r2SCAN+rVV10 gives tetragonal Ba3AlO4F [I4/mcm] a net moment per formula unit of 0.00 μB.
r2SCAN+rVV10 gives trigonal BaCoON [P31] a net moment per formula unit of 0.00 μB.
r2SCAN+rVV10 gives orthorhombic lanthanum indium telluride (La5In2Te2) [Cmce] (remark: the magnetic order is undecided) a total spin moment of 2.80 μB/formula unit.
r2SCAN+rVV10 gives rhombohedral lead scandium ruthenium oxide (PbSc2RuO6) [R3] (remark: another spin order may be lower) a net magnetic moment of 2.0 μB/formula unit.
rev-vdW-DF2 gives trigonal magnesium indium sulfide (Mg2In2S5) [P-3m1] a magnetic moment per formula unit of 0.00 μB.
r²SCAN predicts that Sc3Hf6Ti3AsTe23 [P3] has a total spin moment of 0.00 μB per formula unit.
LDA gives trigonal Fe-In compound Fe2In [P-3m1] (remark: another spin order may be lower) a magnetic moment per formula unit of 4.43 μB.
PBE0 gives In2SiO5 [C2/c] a total spin moment of 0.00 μB per formula unit.
PBEsol predicts that orthorhombic Pt-Co compound Pt3Co2 [Cmmm] (remark: another spin order may be lower) has a magnetic moment per formula unit of 5.02 μB.
r²SCAN gives cubic lithium aluminum carbide (LiAlC) [F-43m] a net magnetic moment of 0.00 μB per formula unit.
r2SCAN+rVV10 predicts that hexagonal barium antimonide (BaSb2) [P6/mmm] has a net magnetic moment of 0.00 μB per formula unit.
r²SCAN gives monoclinic Ti-Ni compound Ti5Ni2 [C2/c] a magnetic moment of 0.00 μB per formula unit.
r2SCAN+rVV10 gives orthorhombic antimony trioxide [Iba2] a net moment per formula unit of 0.00 μB.
PBEsol predicts that cubic cesium hexachlororhenate [Fm-3m] (remark: other calculations of this phase find no net moment) has a total magnetic moment of 3.00 μB/formula unit.
r2SCAN+U gives rhombohedral CaFeSnSb2(PO4)6 [R3] (remark: the magnetic order is undecided) a magnetic moment of 4.00 μB per formula unit.
r²SCAN predicts that cubic vanadium tungsten silicide (VWSi) [F-43m] (remark: another spin order may be lower) has a total magnetic moment per formula unit of 1.15 μB.